When zinc-blende boron monophosphide (F-43m, no. 216) (under 5 GPa pressure) is calculated with DFT-PBE, the me* is 0.31 m₀. Experimentally, BP (zincblende, F-43m) at ambient pressure has an electron mass of 0.67 m_e (300 K).
When tetragonal ordered Mg0.5Hg0.5S (P-4m2, no. 115) (uniaxially strained by -1% along [001]) is calculated with DFT-PBEsol, the me* is 0.14 m₀.
When rhombohedral InScGa2N4 (R-3m, no. 166) is calculated with DFT-PBEsol, the me* is 0.30 m₀.
We ran DFT-PBEsol on rock-salt CaS (Fm-3m) and found that its me* is 0.40 m₀.